First-principles data

Compound, Space group, Theory, Result
monoclinic Zr3HfSe2Te6, "P2/m, No. 10", rev-vdW-DF2, unit-cell volume 345.6 Å³; number of formula units Z 1
rhombohedral ordered Hf0.5Zr0.5RhSb, "R3m, No. 160", r²SCAN, "unit-cell volume (hexagonal axes, 18 atoms) 371.7 Å³"
tetragonal PbTe3, "P4/nmm, No. 129", optPBE-vdW, unit-cell volume (8 atoms) 277.4 Å³
orthorhombic NaSi2N3, "Cmc2_1, No. 36", r²SCAN+rVV10, unit-cell volume (Z = 4) 252.0 Å³
TiTaMoRu3, P3m1, optB86b-vdW, unit-cell volume 89.93 Å³; number of formula units Z 1
R8 silicon, -, GFN1-xTB (tight binding), unit-cell volume (hexagonal axes) 477.2 Å³; number of atoms in the cell 24
orthorhombic ordered K2LiAl0.5Ga0.5P2, "I222, No. 23", HSE, unit-cell volume 555.0 Å³; number of atoms in the cell 24; volume per atom 23.12 Å³
cubic MnCo, "Pm-3m, No. 221", r²SCAN, unit-cell volume (Z = 1) 24.66 Å³; volume per atom 12.33 Å³
cubic Nb3AlC, "Pm-3m, No. 221", DFT-LDA, unit-cell volume 75.55 Å³; number of formula units Z 1; volume per atom 15.11 Å³
Y2Sc2InN5, R3m, PET-OMat-S (machine-learned potential), unit-cell volume (hexagonal axes) 392.4 Å³; number of formula units Z 3
rhombohedral SnSb3, "R-3m, No. 166", r²SCAN, unit-cell volume (hexagonal axes) 736.9 Å³; number of atoms in the cell 24
zinc-blende magnesium oxide, -, SCAN, unit-cell volume (8 atoms) 94.78 Å³
tetragonal Pb2TiNbO6, "P4/mmm, No. 123", MACE-MPA-0 (machine-learned potential), unit-cell volume 132.9 Å³; number of atoms in the cell 10
orthorhombic Lu7Pd2Te2, "Imm2, No. 44", r²SCAN, unit-cell volume 559.5 Å³; number of atoms in the cell 22; volume per atom 25.43 Å³
monoclinic In2Al4Se3S3, "Cm, No. 8", HSE06+D3(BJ), unit-cell volume (Z = 2) 572.2 Å³
triclinic Si20H46N2O2Zn2, "P-1, No. 2", rVV10, unit-cell volume 966.1 Å³; number of formula units Z 1
orthorhombic CuAlF4, "Cmmm, No. 65", BLYP, unit-cell volume (12 atoms) 159.2 Å³
Ti3WCu4, I4mm, EAM (force field), unit-cell volume 235.2 Å³; number of atoms in the cell 16; volume per atom 14.70 Å³
antiperovskite Ni3PdN, -, r²SCAN, unit-cell volume (Z = 1) 53.40 Å³; volume per atom 10.68 Å³
orthorhombic Cs2K3ClI4, "Immm, No. 71", MACE-MPA-0 (machine-learned potential), unit-cell volume 973.7 Å³; number of formula units Z 2
triclinic Pd4AuIn, "P-1, No. 2", SG4, unit-cell volume 93.82 Å³; number of atoms in the cell 6
CdI2-type germanium diiodide, "P-3m1, No. 164", rVV10, unit-cell volume 110.0 Å³; number of formula units Z 1; volume per atom 36.68 Å³
orthorhombic Ba2LaRu6Sb6, "Fmmm, No. 69", PET-OMAD-S (machine-learned potential), unit-cell volume 1357 Å³; number of atoms in the cell 60; volume per atom 22.62 Å³
rhombohedral In4Al3As2P5, "R3m, No. 160", PET-OMat-S (machine-learned potential), unit-cell volume (hexagonal axes) 1039 Å³; number of formula units Z 3; volume per atom 24.75 Å³
CaYAgGe, C2/m, GGA-PBE, unit-cell volume 402.9 Å³; number of atoms in the cell 16; volume per atom 25.18 Å³
rhombohedral SrTl2O2, "R-3m, No. 166", rev-vdW-DF2, "unit-cell volume (hexagonal axes, Z = 3) 314.8 Å³"
CaLaAuGa, P42/mmc, GGA-PBEsol, unit-cell volume (Z = 2) 197.0 Å³
trigonal NbSnS4, "P3m1, No. 156", PBE+D3(BJ), unit-cell volume 123.9 Å³; number of atoms in the cell 6
tetragonal WPtNi, "I4mm, No. 107", r²SCAN, unit-cell volume 82.86 Å³; number of formula units Z 2
hexagonal ZrRuGa, "P-62m, No. 189", r²SCAN+SOC, unit-cell volume 148.1 Å³; number of atoms in the cell 9
rhombohedral La4HfN5, "R-3m, No. 166", r²SCAN, "unit-cell volume (hexagonal axes, 30 atoms) 504.0 Å³"
triclinic La12AgIr5O36, "P-1, No. 2", r²SCAN, unit-cell volume (54 atoms) 790.0 Å³